Calculated properties

Formula  Space group  Theory  Result
BiSbO3  Pna21  DFT-PBEsol  conventional cell volume (Z = 4) 342.7 Å³
KBa$_2$O$_6$I  #148  DFT-r2SCAN  volume of the conventional unit cell (hexagonal axes, 30 atoms) 487.6 Å³; volume per atom 16.25 Å³
PdTe$_2$O$_5$  #15  r2SCAN+rVV10  unit cell volume (32 atoms) 465.6 Å³
RuIr$_2$  #194  r2SCAN+rVV10  unit cell volume 83.16 Å³; number of formula units Z 2; volume per atom 13.86 Å³